With r²SCAN+U, we obtain for CoO in P42/mnm a formation energy per atom of -1.20 eV atom⁻¹. In the lab, CoO (Fm-3m) shows a formation enthalpy of -56.9 kcal/mol (298 K).
Calculations on HfZrI6 in P31m with hybrid DFT (HSE06) yield a formation energy per atom of -1.09 eV atom⁻¹.
With DFT (r2SCAN), we obtain for TiCuGa in P63/mmc a formation energy per atom of -0.38 eV atom⁻¹.
Calculations on SrLa6Zr6F44 in R3 with PBE0 yield a formation energy per atom of -4.11 eV atom⁻¹.
Calculations on MnOsO4 in P21/c with DFT (r2SCAN) yield a formation energy per atom of -1.55 eV atom⁻¹.
Calculations on CaAl2C2 in P-3m1 with DFT (r2SCAN) yield a formation energy per atom of -0.36 eV atom⁻¹.
Calculations on NiRhSe2 in P-3m1 with DFT (r2SCAN) yield a formation energy per atom of -0.31 eV atom⁻¹.
Calculations on Tl2MgF4 in I4/mmm with r²SCAN+rVV10 yield a formation energy per atom of -2.76 eV atom⁻¹.
Calculations on Cu4NiO5 in C2/m with DFT (r2SCAN) yield a formation energy per atom of -0.73 eV atom⁻¹.
With rev-vdW-DF2, we obtain for ZnBe2Br6 in Pmm2 a formation energy per atom of -0.96 eV atom⁻¹.
Calculations on CoMnS2 in I-42d with r²SCAN+rVV10 yield a formation energy per atom of -0.79 eV atom⁻¹.
Calculations on Hf2Ta5Pd in P4/mmm with DFT (PBE) yield a formation energy per atom of -0.17 eV atom⁻¹.
Calculations on Zr2TaB6 in R-3m with DFT (PBEsol) yield a formation energy per atom of -0.97 eV atom⁻¹.
With DFT (r2SCAN), we obtain for NiAs-type TiS a formation energy per atom of -1.59 eV atom⁻¹. As measured, it has a formation enthalpy of -269 kJ/mol (hexagonal, 298 K).
With r²SCAN+D4, we obtain for GeAsH3Br4 in P2_1 a formation energy per atom of -0.28 eV atom⁻¹.
Calculations on β-Be3N2 with r²SCANh yield a formation energy per atom of -1.20 eV atom⁻¹. Experimentally, it has a formation enthalpy of -571.1 kJ/mol (hexagonal, 298.15 K).
Calculations on Rh3Be in P4/mmm with DFT (r2SCAN) yield a formation energy per atom of -0.28 eV atom⁻¹.
Calculations on Li3FeNbO5 in Cm with hybrid DFT (HSE06) yield a formation energy per atom of -2.29 eV atom⁻¹.
With DFT (r2SCAN), we obtain for Y2Au2Cd in P4/mbm a formation energy per atom of -0.82 eV atom⁻¹.
With r²SCAN+D4, we obtain for NH4PBr4 in P-1 a formation energy per atom of -0.49 eV atom⁻¹.
Calculations on K5NaP2 in P-6m2 with DFT (r2SCAN) yield a formation energy per atom of -0.36 eV atom⁻¹.
With DFT (r2SCAN), we obtain for LiCa2Ta3O10 in I-4m2 a formation energy per atom of -3.13 eV atom⁻¹.
Calculations on tetragonal scheelite BiVO4 with r²SCAN+rVV10 yield a formation energy per atom of -2.17 eV atom⁻¹.
With DFT (PBEsol), we obtain for TiSi2C3 in I-4m2 a formation energy per atom of -0.11 eV atom⁻¹.